Calculated properties

## C4H10Br2AuN10 [P-1]
HSE06+D3(BJ) results
unit cell volume: 314.0 Å³
number of formula units Z: 1

## In<sub>5</sub>La<sub>4</sub>O<sub>13</sub> [Pbam]
r²SCAN results
unit-cell volume (Z = 2): 625.2 Å³
volume per atom: 14.21 Å³

## Pd<sub>2</sub>MgRb<sub>2</sub>O<sub>6</sub> [C2/m]
r²SCAN results
cell volume: 315.9 Å³
number of atoms in the cell: 22
volume per atom: 14.36 Å³

## Ba<sub>3</sub>Ge<sub>2</sub>Bi<sub>3</sub>O<sub>3</sub>H<sub>3</sub> [C2/m]
r2SCAN+rVV10 results
cell volume V (56 atoms): 1331 Å³

## cubic GeSe
SevenNet-l3i5 (machine-learned potential) results
volume of the unit cell (Z = 4): 183.7 Å³

## SnHfSrS<sub>5</sub> [P2<sub>1</sub>/m]
r²SCAN results
unit cell volume: 763.5 Å³
number of formula units Z: 4

## Bi<sub>2</sub>AgBa<sub>2</sub>Li [P-6m2]
GGA-PBEsol results
unit cell volume (Z = 1): 191.8 Å³

## Ge<sub>3</sub>TeI<sub>2</sub>Br<sub>2</sub> [C2]
r2SCAN+rVV10 results
unit cell volume: 504.3 Å³
number of formula units Z: 2

## Mg4Pt3H5 [I4mm]
r²SCAN results
unit-cell volume (Z = 2): 269.3 Å³

## RuMo4Ni [P3m1]
CHGNet 0.3.0 (machine-learned potential) results
cell volume V (Z = 1): 89.47 Å³

## Rh<sub>2</sub>LaGe<sub>2</sub> [I4/mmm]
GGA-PBE results
unit cell volume: 189.7 Å³
number of formula units Z: 2
volume per atom: 18.97 Å³

## YSi<sub>2</sub> [P6/mmm]
MS2 results
unit cell volume: 56.30 Å³
number of atoms in the cell: 3

## CuNi<sub>4</sub>Nd [Cmmm]
r²SCAN results
unit cell volume (Z = 2): 167.0 Å³

## SiNH6F2 [P-3]
r2SCAN+D4 results
unit cell volume (20 atoms): 193.8 Å³
volume per atom: 9.690 Å³

## ThNF [P4/nmm]
HSE results
unit cell volume: 95.82 Å³
number of atoms in the cell: 6

## RbTaSe3 [Cmc21]
r2SCAN+rVV10 results
conventional cell volume (Z = 4): 568.8 Å³
volume per atom: 28.44 Å³

## HfAl<sub>2</sub>MgO<sub>6</sub> [P4/mmm]
PET-OMAD-S (machine-learned potential) results
unit cell volume (10 atoms): 94.76 Å³
volume per atom: 9.476 Å³

## SnSi<sub>2</sub>Ge<sub>3</sub>C<sub>2</sub> [Pmm2]
GGA-PBEsol results
volume of the conventional unit cell: 127.0 Å³
number of formula units Z: 1
volume per atom: 15.87 Å³

## Fe<sub>2</sub>B [Fddd]
r²SCAN results
conventional cell volume: 440.2 Å³
number of atoms in the cell: 48

## CsGeSb [P3m1]
r²SCAN results
unit cell volume: 109.0 Å³
number of formula units Z: 1

## ZrHfO<sub>4</sub> [I4<sub>1</sub>/a]
GGA-PBEsol results
unit cell volume: 262.7 Å³
number of atoms in the cell: 24

## AgTiZr [P4/mmm]
optB86b-vdW results
conventional cell volume (6 atoms): 113.3 Å³

## Cu<sub>10</sub>Au<sub>3</sub>AgMg<sub>2</sub> [Cm]
PET-MAD-S 1.6 (machine-learned potential) results
unit cell volume: 454.6 Å³
number of formula units Z: 2
volume per atom: 14.21 Å³

## CaMg3Ga2 [Immm]
r²SCAN results
conventional cell volume (Z = 4): 539.5 Å³

## TiTaAl4 [Amm2]
SevenNet-l3i5 (machine-learned potential) results
volume of the conventional unit cell (Z = 2): 193.7 Å³

## gamma-GaSe
r2SCAN+D3(BJ) results
unit cell volume (hexagonal axes, 12 atoms): 293.9 Å³

## Ca2GeO4 [Cmce]
r²SCAN results
unit cell volume: 325.9 Å³
number of atoms in the cell: 28
volume per atom: 11.64 Å³

## Ni<sub>7</sub>Mg<sub>3</sub>B<sub>2</sub> [R-3m]
r²SCAN results
unit cell volume (hexagonal axes): 418.0 Å³
number of formula units Z: 3

## TiTa2Mo [P4/mmm]
N12 results
volume of the conventional unit cell (Z = 1): 66.97 Å³
volume per atom: 16.74 Å³

## Sn<sub>2</sub>GaCsF<sub>8</sub> [P-1]
r²SCAN results
unit-cell volume (12 atoms): 219.7 Å³

## Fe2N [P-31m]
GGA-PBE results
conventional cell volume: 84.47 Å³
number of atoms in the cell: 9

## Pd<sub>6</sub>Ni<sub>2</sub>Co [Fmmm]
r²SCAN results
unit-cell volume: 493.6 Å³
number of formula units Z: 4